{"compound": "Ag3SF", "space_group": "#146", "method": "DD-r2SCANH", "computed smallest valence-to-conduction band gap at the same k-point [eV]": 1.966}